Computed values

Calculations on NiHPO4·3H2O (P1) with constrained RPA (on PBEsol's bands without spin) yield a cRPA Hubbard U for the frontier d bands of 4.8 eV, a constrained-RPA Hund's rule coupling in the frontier d manifold of 0.60 eV, a U/W for the frontier d manifold in the constrained random-phase approximation of 10.53 and an ion-to-ion electron-transfer cost over the orbitals' spread due to hopping of 9.57.

With constrained RPA (on PBEsol's bands without spin), we obtain for VCa2O4 (Cmce) a cRPA Hubbard U for the frontier d bands of 3.1 eV, a constrained-RPA Hund's rule coupling in the frontier d manifold of 0.38 eV, a U/W for the frontier d manifold in the constrained random-phase approximation of 1.51 and an ion-to-ion electron-transfer cost over the orbitals' spread due to hopping of 1.21.

With constrained RPA (on PBEsol's bands without spin), we obtain for CaVO3 (C2/c) a cRPA Hubbard U for the frontier d bands of 3.0 eV, a constrained-RPA Hund's rule coupling in the frontier d manifold of 0.39 eV, a U/W for the frontier d manifold in the constrained random-phase approximation of 1.32 and an ion-to-ion electron-transfer cost over the orbitals' spread due to hopping of 1.05.

Calculations on K2NaPdF6 (I4/mmm) (bands: r2scan) with constrained RPA (on r2SCAN's bands without spin) yield a cRPA Hubbard U for the frontier d bands of 5.6 eV, a constrained-RPA Hund's rule coupling in the frontier d manifold of 0.39 eV, a U/W for the frontier d manifold in the constrained random-phase approximation of 5.18 and an ion-to-ion electron-transfer cost over the orbitals' spread due to hopping of 16.20.